Calculated properties

amorphous Ge22Si24Te6S48; r²SCAN+rVV10 (remark: a learned potential made the glass); density d 2.81 g/cc
Ti2O (Pnnm); r2SCAN; ρ_calc 5.136 g/cc; nearest-neighbor distance averaged over all atoms 2.089 angstrom; a-axis length 4.724 angstrom; unit-cell edge length b 5.260 angstrom; cell parameter along the c axis 2.908 angstrom; avg. NN distance at the Ti site (3 neighbors) 2.095 angstrom; vs observed: Ti2O (hexagonal, P-3m1): density 5 g/cm³ (X-ray density)
amorphous (ZrO2)0.518(Ta2O5)0.205(HfO2)0.277; r²SCAN+rVV10 (remark: a learned potential made the glass); density d 7.18 g/cc
Cr3BO6 (Pnma); r²SCAN+U; ρ_calc 4.74 g/cc; energy relative to competing phases 21 meV atom⁻¹
amorphous (HfO2)0.524(Al2O3)0.2(Y2O3)0.179(ZrO2)0.097; r²SCAN+rVV10 (remark: a learned potential made the glass); volumetric mass density 6.476 g/cc; Young's modulus 132.853 GPa; average coordination number of the cations 5.904; mean bond length 2.101 angstrom; ΔE_form -3.630 eV/atom
Ni4Al5S (I4/mmm); r2SCAN; ρ_calc 4.86 g/cc; energy relative to competing phases 124 meV atom⁻¹; cohesion energy 4.59 eV/atom; N(E_F) 0.31 per eV per atom
ZrCdAg2 (I-4m2); r2SCAN; ρ_calc 9.182 g/cc; nearest-neighbor distance averaged over all atoms 2.910 angstrom; a-axis length 4.752 angstrom; cell parameter along the c axis 6.718 angstrom; avg. NN distance at the Cd site (12 neighbors) 3.060 angstrom
amorphous Si80P20 oxide; r²SCAN+rVV10 (remark: a learned potential made the glass); volumetric mass density 2.299 g/cc; Young's modulus 60.2 GPa; average coordination number of the cations 4.03; mean bond length 1.606 angstrom; ΔE_form -2.80 eV/atom
BaCo2RuO5 (Cm); r²SCAN+U; ρ_calc 6.17 g/cc; energy relative to competing phases 50 meV atom⁻¹; N(E_F) 0.16 per eV per atom